First-principles data

Re2Hf (P63/mmc, No. 194), dilute Cu impurity | r²SCAN | Cu solution energy E_sol 0.05 eV | Cu solution enthalpy at saturation 0.29 eV | V(cell with one Cu solute) − V(pristine cell) -3.4 Å^3 | ΔH_sol(saturation) − ΔH_sol(elemental reference) 0.23 eV